First-principles data

According to r²SCAN, Hf3Ag4Ga4 in Immm has a formation energy of -0.18 eV per atom.

According to r²SCAN, Sc3CrC4 (scandium chromium carbide) in Immm (spin-paired calculation) has a formation energy of -0.46 eV per atom.

At the HSE03 level, LaGe in P21/m shows a density of states N(E) averaged over approximately EF ± 0.4 eV of 0.657 states/eV per atom.

According to r²SCAN+rVV10, the ZnIn2Se4(100) [I-4]/BaSrTi2O6(110) [I4mm] [perovskite (100)] interface has a work of separation of 0.305 J/m^2, a d_min (film–substrate) of 3.09 Å and an interfacial dipole of 0.997 eV.

At the TM level, MnAlTe in F-43m (on the lattice of MnRhTe) shows a density of states N(E) averaged over approximately EF ± 0.2 eV of 0.875 states/eV per atom, a mean Fermi speed of 3.838 10⁵ m/s, a spin polarisation near the Fermi level of -46.69 % and a maximum spin magnetic moment on a single atom of 3.155 Bohr magnetons.

According to r²SCAN, Cl3HgIIn2Pb in Cm has a hole effective mass mh* harmonically averaged over directions of 0.712 m0 and an enthalpy of mixing ΔH_mix from the C2/m end members HgIn2PbCl4 and HgIn2PbI4 of 5.679 meV per atom.

At the LDA level, Ag2GeNiSe4 in I-4 (collinear AFM, moments changing sign from one (110) plane to the next) (remark: doubtful) shows a total magnetic moment per atom of 0.00 Bohr magnetons per atom.

According to r²SCAN+rVV10, HO4STl in P2_1/c has a NN H–O separation of 1.02 Å, a NN S–O separation of 1.44 Å and a NN Tl–O separation of 2.78 Å.

At the r²SCAN level, the Rh-Co-Pt compound Rh3Co4Pt in Pmm2 shows a mass density of 12.02 g/cm^3, an average distance from each atom to its closest neighbor of 2.571 Å, a unit-cell edge length a of 2.664 Å, a b-axis length of 4.229 Å, a c of 9.068 Å and an average of the 12 shortest interatomic distances from the Pt site of 2.664 Å.

At the r²SCAN+rVV10 level, C15H9I2N in P-1 shows a mean atomic volume of 12.2 Å³ per atom.

According to HSE, CuBr (copper(I) bromide) in P6_3/mmc has a calculated Eg of 2.07 eV. In experiments on CuBr (F-43m), the band gap is 2.94 eV (298 K).

At the r²SCAN+SOC level, p-type conduction in Rb4Mg3H10 (rubidium magnesium hydride) in Cmce shows a thermopower S with 1e+18 carriers/cm³ at 600 K of 731 μV/K, a thermopower S with 1e+19 carriers/cm³ at 600 K of 532 μV/K, a thermopower S with 1e+20 carriers/cm³ at 600 K of 335 μV/K and a thermopower S with 1e+21 carriers/cm³ at 600 K of 147 μV/K.

According to r²SCAN+SOC, conduction electrons in La3BiO3 (lanthanum bismuth oxide) in C2/m (remark: The undoped crystal's own electrons and holes change the coefficient by 10 μV/K or more up to 10¹⁸ per cm³ at 600 K and up to 10²⁰ at 900 K, and the second set's often at heavier doping and lower temperature too. Those values, of which some even have their sign reversed, hang on the gap, and on giving electrons and holes the same relaxation time. r2SCAN usually makes a gap too narrow. HSE06 gives these bands a gap of 0.89 eV) has a thermopower S with 1e+18 carriers/cm³ at 600 K of -301 μV/K, a thermopower S with 1e+19 carriers/cm³ at 600 K of -524 μV/K, a thermopower S with 1e+20 carriers/cm³ at 600 K of -335 μV/K and a thermopower S with 1e+21 carriers/cm³ at 600 K of -157 μV/K.

According to MACE-MPA-0+D3(BJ) (machine-learned potential), PtS2 (platinum disulfide) in R-3m ((0001) in-plane biaxial strain of -3.6%) has an E_strain of 29.57 meV per atom and a mean in-plane stress σ∥ (positive = tensile) of -7.167 GPa.

According to r²SCAN+SOC, conduction electrons in ordered Cd0.5Zn0.5Te in Cm has a thermopower S with 1e+18 carriers/cm³ at 900 K of -363 μV/K, a thermopower S with 1e+19 carriers/cm³ at 900 K of -182 μV/K and a thermopower S with 1e+20 carriers/cm³ at 900 K of -87 μV/K.

According to r²SCAN, COSc2 in R-3m has a NN Sc–C separation of 2.25 Å and a NN Sc–O separation of 2.32 Å.

At the r²SCAN level, LiRhSe2 (lithium rhodium selenide) in P-3m1 shows a convex hull distance ΔE_hull of 0.0 meV per atom, an atomisation energy per atom of 3.89 eV per atom and a mass density of 6.17 g/cm^3.

At the r²SCAN level, Li2ZrN2 (lithium zirconium nitride) in P-3m1 (300 K) shows a lattice thermal conductivity κL of an individual 100 nm crystallite along the a axis of 11 W/m-K, an intragrain lattice thermal conductivity along b for a grain size of 100 nm of 11 W/m-K and a c-axis lattice thermal conductivity of a single 100 nm grain of 5.0 W/m-K.

At the r²SCAN level, the Ni-Ru-Ga compound NiRu2Ga3 in P4/mmm shows a bare plasma frequency ωpl of 5.25 eV, an rms Fermi velocity ⟨v_F²⟩^(1/2) of 5.51 ×10⁵ m/s, a bulk resistivity × electron mean free path of 10.8 ×10⁻¹⁶ Ω m², an ωp,min of 3.74 eV, a ħω_p (max) of 5.86 eV and a figure of merit ρλ along the optimal transport axis of 8.45 ×10⁻¹⁶ Ω m².

At the r²SCAN+rVV10 level, SrYCuTe3 (strontium yttrium copper telluride) in Cmcm (remark: without LO-TO splitting) shows a highest Γ-point phonon frequency of 181 cm⁻¹.

At the r²SCAN level, tetragonal magnesium orthotitanate shows a Ti 3d electron count per atom (filled states) of 1.9, a centre of gravity of the occupied Ti 3d states with respect to the top of the valence band of -2.76 eV, an O 2p electron count per atom (filled states) of 5.2 and a centre of gravity of the occupied O 2p states with respect to the top of the valence band of -1.78 eV.

At the r²SCAN+rVV10 with HSE06 band edges level, F on Se's site in CsAsSe2 in Pbca (site 8c at 0.14 0.03 0.42) shows a (-1/0) thermodynamic transition level above the valence band edge of 1.21 eV and a (-1/0) thermodynamic transition level below the conduction band edge of 0.79 eV.

According to r²SCAN+SOC, In7Pb5 in Pmm2 (+2.25% biaxial strain in the (001) plane, other dimensions held) (remark: doubtful) has an E_strain of 7.471 meV per atom.

According to HSE, C12H12O3 in P-1 has a calculated Eg of 3.02 eV.